Simulation summary

Formula & Space group & Functional & Result \\
\hline
tetragonal Cs₂BaP₄O₁₂ & I4̄, tetragonal & DFT (r2SCAN) & O 2p electron count per atom (filled states) 5.1; occupied O 2p band centre relative to the VBM -2.19 eV \\
triclinic Ti₁₃Te₂₄ & P1̄, triclinic & r²SCAN+rVV10 & Ti 3d electron count per atom (filled states) 2.8; DOS-weighted average of E − E_F over occupied Ti 3d states -2.37 eV; Te 5s electron count per atom (filled states) 1.8; DOS-weighted average of E − E_F over occupied Te 5s states -11.38 eV; Te 5p electron count per atom (filled states) 4.4; DOS-weighted average of E − E_F over occupied Te 5p states -3.02 eV \\
tetragonal TiNbMn₂ & P4/mmm, tetragonal & DFT (r2SCAN) & Ti 3d electron count per atom (filled states) 2.9; DOS-weighted average of E − E_F over occupied Ti 3d states -1.75 eV; Nb 4d electron count per atom (filled states) 4.4; DOS-weighted average of E − E_F over occupied Nb 4d states -2.51 eV; Mn 3d electron count per atom (filled states) 6.0; DOS-weighted average of E − E_F over occupied Mn 3d states -1.61 eV \\
Hg2SeS & P3m1 & r²SCAN+rVV10 & Hg 5d electron count per atom (filled states) 10; DOS-weighted average of E − E_F over occupied Hg 5d states -6.67 eV; Se 4p electron count per atom (filled states) 5.0; DOS-weighted average of E − E_F over occupied Se 4p states -2.56 eV; S 3p electron count per atom (filled states) 5.0; DOS-weighted average of E − E_F over occupied S 3p states -2.99 eV \\
monoclinic C₁₄H₁₆CdCl₄N₂ & P2₁/c, monoclinic & r²SCAN+rVV10 & C 2p electron count per atom (filled states) 2.8; occupied C 2p band centre relative to the VBM -4.83 eV; Cl 3p electron count per atom (filled states) 5.7; occupied Cl 3p band centre relative to the VBM -1.71 eV \\
orthorhombic BaCuScTe₂Se & Cmcm, orthorhombic & r²SCAN+rVV10 & Ba 5p electron count per atom (filled states) 6.0; occupied Ba 5p band centre relative to the VBM -13.61 eV; Cu 3d electron count per atom (filled states) 9.8; occupied Cu 3d band centre relative to the VBM -2.30 eV; Sc 3d electron count per atom (filled states) 1.7; occupied Sc 3d band centre relative to the VBM -2.71 eV \\
orthorhombic Y₆Ag₂Zn & Immm, orthorhombic & DFT (r2SCAN) & Y 4d electron count per atom (filled states) 2.1; DOS-weighted average of E − E_F over occupied Y 4d states -1.22 eV; Ag 4d electron count per atom (filled states) 9.7; DOS-weighted average of E − E_F over occupied Ag 4d states -5.47 eV; Zn 3d electron count per atom (filled states) 9.9; DOS-weighted average of E − E_F over occupied Zn 3d states -6.96 eV \\
tetragonal V₂CrPtN & P4/mmm, tetragonal & DFT (r2SCAN) & V 3d electron count per atom (filled states) 3.7; DOS-weighted average of E − E_F over occupied V 3d states -2.18 eV; Cr 3d electron count per atom (filled states) 4.9; DOS-weighted average of E − E_F over occupied Cr 3d states -2.31 eV; Pt 5d electron count per atom (filled states) 8.9; DOS-weighted average of E − E_F over occupied Pt 5d states -3.73 eV \\